Computed values

| Compound | Symmetry | System | Theory | Result |
|---|---|---|---|---|
| C<sub>2</sub>N<sub>2</sub>Te | Cmce | - | r²SCAN+D3(BJ) | median photon energy of the optical transitions 7.303 eV |
| ordered Mg<sub>0.5</sub>Zn<sub>0.5</sub>S<sub>0.25</sub>Se<sub>0.75</sub> | P-42<sub>1</sub>m | - | DFT (r2SCAN) | median photon energy of the optical transitions 6.496 eV |
| cubic perovskite GeTiO<sub>3</sub> | - | - | TM | median photon energy of the optical transitions 4.455 eV |
| chalcopyrite CuBSe<sub>2</sub> | - | ε<sub>biax</sub> = -4.5% in the (001) plane, all other strains zero | DFT (r2SCAN) | median photon energy of the optical transitions 5.276 eV; energy relative to the unstrained structure 54.16 meV/atom; direction-averaged in-plane stress σ<sub>ip</sub> (positive for tension) -12.57 GPa |
| CSe2 | Cmce | - | r²SCAN+rVV10 | median photon energy of the optical transitions 3.567 eV |
| Mg3SnSSe3 | Cm | - | optB86b-vdW | median photon energy of the optical transitions 4.199 eV |
| ordered Cs<sub>0.5</sub>Na<sub>2.5</sub>As | P3m1 | - | hybrid DFT (HSE06) | median photon energy of the optical transitions 3.135 eV |
| BiSrCs | P4/nmm | at 2 GPa | HLE16 | median photon energy of the optical transitions 3.880 eV |
| AgLi<sub>5</sub>O<sub>4</sub> | C2/m | - | GW (G₀W₀@r²SCAN) | median photon energy of the optical transitions 7.383 eV |
| AgScLu<sub>2</sub>O<sub>6</sub> | P-1 | - | DFT (r2SCAN) | median photon energy of the optical transitions 6.003 eV |
| Ruddlesden-Popper Ba2ZrO4 | I4/mmm | - | OFR2 | median photon energy of the optical transitions 8.177 eV |
| MgSbSe<sub>3</sub> | R-3 | - | r²SCAN+D3(BJ) | median photon energy of the optical transitions 4.254 eV |